First-principles data

HSE06 with spin-orbit coupling predicts that BiZn(OH)Te₂·5H₂O in Cm has a HSE06 single-axis weight of the spin polarisation at the bottom of the conduction band of 57 %, a conduction-band-edge spin splitting calculated with HSE06 of 76 meV, a HSE06 band gap including spin-orbit coupling of 0.71 eV, a HSE06 spin splitting at the valence band maximum of 186 meV, a CBM k-linear spin-splitting strength (HSE06+SOC) of 1.32 eV Å and an overall single-axis fraction of the CBM spin texture (HSE06) of 57 %.